Calculated properties

Within HSE06+D3, MoSe<sub>7</sub>F<sub>48</sub> (R-3, rhombohedral) is found to have a conventional cell volume (hexagonal axes) of 2466 Å³, a number of formula units Z of 3 and a volume per atom of 14.68 Å³. Within rev-vdW-DF2, SnMoSe4 (P2/m) is found to have a conventional cell volume of 140.9 Å³ and a number of formula units Z of 1. Nb<sub>2</sub>Rh<sub>2</sub>In (I4/mmm, tetragonal) was studied in GGA-PBEsol, where its conventional cell volume equals 165.0 Å³ and its number of formula units Z equals 2. Within SOGGA, PbSn<sub>2</sub>ZnSe<sub>4</sub> (P4mm, tetragonal) is found to have a conventional cell volume (Z = 1) of 198.0 Å³.